Simulation summary

r²SCAN+U predicts that F₆InMoZn (P312, No. 149) (300 K) has a lattice heat conductivity of 0.94 W/m-K, a lattice thermal conductivity κ_pure of isotopically pure material of 0.94 W/m-K, a phonon thermal conductivity κ_ph in grains of size 100 nm of 0.89 W/m-K, a phonon thermal diffusivity of 0.44 mm²/s, a volumetric heat capacity at constant volume of 2.12 MJ/(m³ K) and an anharmonic phonon line width in % of frequency (heat-capacity-weighted average) of 6.3.

r²SCAN+U predicts that CrFO₄P (C2/c, No. 15) (600 K) has an a-axis phonon thermal conductivity κ_ph of 3.4 W/m-K, a κ_L,b of 3.3 W/m-K and a κ_L along c of 4.2 W/m-K.

r²SCAN+rVV10 predicts that GaSbSe₅Sr₂ (Cmc2₁, No. 36) (300 K) has a lattice heat conductivity of 1.1 W/m-K, a lattice thermal conductivity κ_pure of isotopically pure material of 1.1 W/m-K, a phonon thermal conductivity κ_ph in grains of size 100 nm of 0.95 W/m-K, a phonon thermal diffusivity of 0.74 mm²/s, a volumetric heat capacity at constant volume of 1.49 MJ/(m³ K) and an anharmonic phonon line width in % of frequency (heat-capacity-weighted average) of 3.2.

r2SCAN meta-GGA predicts that Ca₅N₆Si₂ (C2/c, No. 15) (600 K) has a lattice heat conductivity of 1.6 W/m-K, a lattice thermal conductivity κ_pure of isotopically pure material of 1.6 W/m-K, a phonon thermal conductivity κ_ph in grains of size 100 nm of 1.6 W/m-K, a phonon thermal diffusivity of 0.61 mm²/s, a volumetric heat capacity at constant volume of 2.66 MJ/(m³ K) and an anharmonic phonon line width in % of frequency (heat-capacity-weighted average) of 5.4.

r²SCAN+rVV10 predicts that CeK₃Se₆Y₂ (C2/m, No. 12) (600 K) has a lattice heat conductivity of 1.8 W/m-K, a lattice thermal conductivity κ_pure of isotopically pure material of 1.8 W/m-K, a phonon thermal conductivity κ_ph in grains of size 100 nm of 1.5 W/m-K, a phonon thermal diffusivity of 1.3 mm²/s, a volumetric heat capacity at constant volume of 1.40 MJ/(m³ K) and an anharmonic phonon line width in % of frequency (heat-capacity-weighted average) of 2.7.

r²SCAN+rVV10 gives rhombohedral diantimony tritelluride (R3̄m, No. 166) (300 K) an a-axis phonon thermal conductivity κ_ph of 2.0 W/m-K, a κ_L,b of 2.0 W/m-K and a κ_L along c of 0.68 W/m-K. Experiment gives Sb2Te3 (R-3m) a thermal conductivity of 0.96 W/(m K) (single crystal, in the basal plane, 298 K, lattice part, p-type) and a thermal conductivity of 1 W/(m K) (along c, bulk, approximate).

r2SCAN meta-GGA predicts that AsB₃O₆ (C2, No. 5) (300 K) has an a-axis phonon thermal conductivity κ_ph of 5.6 W/m-K, a κ_L,b of 2.7 W/m-K and a κ_L along c of 3.2 W/m-K.

r2SCAN meta-GGA gives LiRaS₃Y (Cmcm, No. 63) (300 K) an a-axis phonon thermal conductivity κ_ph of 3.9 W/m-K, a κ_L,b of 2.0 W/m-K and a κ_L along c of 2.7 W/m-K.

r2SCAN meta-GGA predicts that Ca₂O₈Zr₃ (C2/m, No. 12) (600 K) has a lattice heat conductivity of 3.2 W/m-K, a lattice thermal conductivity κ_pure of isotopically pure material of 3.2 W/m-K, a phonon thermal conductivity κ_ph in grains of size 100 nm of 2.6 W/m-K, a phonon thermal diffusivity of 1.2 mm²/s, a volumetric heat capacity at constant volume of 2.71 MJ/(m³ K) and an anharmonic phonon line width in % of frequency (heat-capacity-weighted average) of 4.6.

r2SCAN meta-GGA gives CuMgP₂Y (P3m1, No. 156) (300 K) a lattice heat conductivity of 2.4 W/m-K, a lattice thermal conductivity κ_pure of isotopically pure material of 2.5 W/m-K, a phonon thermal conductivity κ_ph in grains of size 100 nm of 1.8 W/m-K, a phonon thermal diffusivity of 1.2 mm²/s, a volumetric heat capacity at constant volume of 1.98 MJ/(m³ K) and an anharmonic phonon line width in % of frequency (heat-capacity-weighted average) of 5.0.

r²SCAN+U gives Fe₃O₁₀P₂ (P2₁/c, No. 14) (300 K) a lattice heat conductivity of 3.2 W/m-K, a lattice thermal conductivity κ_pure of isotopically pure material of 3.2 W/m-K, a phonon thermal conductivity κ_ph in grains of size 100 nm of 2.5 W/m-K, a phonon thermal diffusivity of 1.3 mm²/s, a volumetric heat capacity at constant volume of 2.46 MJ/(m³ K) and an anharmonic phonon line width in % of frequency (heat-capacity-weighted average) of 2.7.

r2SCAN meta-GGA predicts that Cu₃F₂O₂ (P2₁/c, No. 14) (300 K) has an a-axis phonon thermal conductivity κ_ph of 4.6 W/m-K, a κ_L,b of 3.7 W/m-K and a κ_L along c of 3.3 W/m-K.

r²SCAN+rVV10 predicts that AsLaSrTe (R3m, No. 160) (600 K) has a lattice heat conductivity of 3.1 W/m-K, a lattice thermal conductivity κ_pure of isotopically pure material of 3.1 W/m-K, a phonon thermal conductivity κ_ph in grains of size 100 nm of 2.5 W/m-K, a phonon thermal diffusivity of 2.5 mm²/s, a volumetric heat capacity at constant volume of 1.24 MJ/(m³ K) and an anharmonic phonon line width in % of frequency (heat-capacity-weighted average) of 1.7.

r2SCAN meta-GGA predicts that InGaS2 (I4/mcm) (at 300 K) has a lattice heat conductivity of 2.2 W/m-K, a lattice thermal conductivity κ_pure of isotopically pure material of 2.2 W/m-K, a phonon thermal conductivity κ_ph in grains of size 100 nm of 1.8 W/m-K, a phonon thermal diffusivity of 1.3 mm²/s, a volumetric heat capacity at constant volume of 1.65 MJ/(m³ K) and an anharmonic phonon line width in % of frequency (heat-capacity-weighted average) of 6.4.

r2SCAN meta-GGA predicts that AlBeLa₃S₇ (P6₃, No. 173) (600 K) has an a-axis phonon thermal conductivity κ_ph of 1.0 W/m-K, a κ_L,b of 1.0 W/m-K and a κ_L along c of 1.8 W/m-K.

r²SCAN+rVV10 gives Ba4SrS5 (Immm) (at 600 K) an a-axis phonon thermal conductivity κ_ph of 2.6 W/m-K, a κ_L,b of 2.5 W/m-K and a κ_L along c of 2.2 W/m-K.

r²SCAN+U predicts that CaCrO₇P₂ (P1̄, No. 2) (300 K) has an a-axis phonon thermal conductivity κ_ph of 2.3 W/m-K, a κ_L,b of 3.1 W/m-K and a κ_L along c of 1.6 W/m-K.

r2SCAN meta-GGA gives calcium monoaluminate-II (600 K) an a-axis phonon thermal conductivity κ_ph of 1.9 W/m-K, a κ_L,b of 2.0 W/m-K and a κ_L along c of 2.1 W/m-K.

r²SCAN+U gives Mg₆O₈VZn (P4/mmm, No. 123) (300 K) an a-axis phonon thermal conductivity κ_ph of 24 W/m-K, a κ_L,b of 24 W/m-K and a κ_L along c of 21 W/m-K.

r²SCAN+rVV10 gives As₂BaCaZn (Cmc2₁, No. 36) (600 K) a lattice heat conductivity of 1.2 W/m-K, a lattice thermal conductivity κ_pure of isotopically pure material of 1.2 W/m-K, a phonon thermal conductivity κ_ph in grains of size 100 nm of 0.98 W/m-K, a phonon thermal diffusivity of 0.76 mm²/s, a volumetric heat capacity at constant volume of 1.56 MJ/(m³ K) and an anharmonic phonon line width in % of frequency (heat-capacity-weighted average) of 4.0.

r²SCAN+rVV10 predicts that AgAlSe₄Si (I4̄, No. 82) (600 K) has an a-axis phonon thermal conductivity κ_ph of 1.1 W/m-K, a κ_L,b of 1.1 W/m-K and a κ_L along c of 1.0 W/m-K.

r2SCAN meta-GGA gives BGaO₄Pb (Pnma, No. 62) (600 K) an a-axis phonon thermal conductivity κ_ph of 1.4 W/m-K, a κ_L,b of 2.3 W/m-K and a κ_L along c of 1.7 W/m-K.

r²SCAN+rVV10 gives Hf₂S₆Te (C2/m, No. 12) (300 K) an a-axis phonon thermal conductivity κ_ph of 3.3 W/m-K, a κ_L,b of 5.5 W/m-K and a κ_L along c of 2.5 W/m-K.

r²SCAN+rVV10 predicts that gold monocyanide (AuCN) (P6mm, No. 183) (300 K) has a lattice heat conductivity of 19 W/m-K, a lattice thermal conductivity κ_pure of isotopically pure material of 19 W/m-K, a phonon thermal conductivity κ_ph in grains of size 100 nm of 14 W/m-K, a phonon thermal diffusivity of 10 mm²/s, a volumetric heat capacity at constant volume of 1.91 MJ/(m³ K) and an anharmonic phonon line width in % of frequency (heat-capacity-weighted average) of 3.4.

r2SCAN meta-GGA gives Ba₃HfO₉Zr₂ (P3̄m1, No. 164) (300 K) an a-axis phonon thermal conductivity κ_ph of 4.8 W/m-K, a κ_L,b of 4.8 W/m-K and a κ_L along c of 4.3 W/m-K.

r²SCAN+rVV10 predicts that CsS₄TlY₂ (P6̄m2, No. 187) (600 K) has a lattice heat conductivity of 1.3 W/m-K, a lattice thermal conductivity κ_pure of isotopically pure material of 1.3 W/m-K, a phonon thermal conductivity κ_ph in grains of size 100 nm of 1.1 W/m-K, a phonon thermal diffusivity of 0.86 mm²/s, a volumetric heat capacity at constant volume of 1.50 MJ/(m³ K) and an anharmonic phonon line width in % of frequency (heat-capacity-weighted average) of 4.6.

r2SCAN meta-GGA predicts that Be₂MgSe₃ (Cc, No. 9) (300 K) has a lattice heat conductivity of 19 W/m-K, a lattice thermal conductivity κ_pure of isotopically pure material of 22 W/m-K, a phonon thermal conductivity κ_ph in grains of size 100 nm of 8.8 W/m-K, a phonon thermal diffusivity of 11 mm²/s, a volumetric heat capacity at constant volume of 1.76 MJ/(m³ K) and an anharmonic phonon line width in % of frequency (heat-capacity-weighted average) of 0.60.

r²SCAN+U predicts that Gd₃MoO₇ (P2₁2₁2₁, No. 19) (300 K) has an a-axis phonon thermal conductivity κ_ph of 1.5 W/m-K, a κ_L,b of 2.0 W/m-K and a κ_L along c of 1.7 W/m-K.

r²SCAN+U+rVV10 predicts that cesium trichlorochromate(II) (CsCrCl₃) (C2/c, No. 15) (300 K) has a lattice heat conductivity of 0.80 W/m-K, a lattice thermal conductivity κ_pure of isotopically pure material of 0.81 W/m-K, a phonon thermal conductivity κ_ph in grains of size 100 nm of 0.71 W/m-K, a phonon thermal diffusivity of 0.56 mm²/s, a volumetric heat capacity at constant volume of 1.44 MJ/(m³ K) and an anharmonic phonon line width in % of frequency (heat-capacity-weighted average) of 5.6.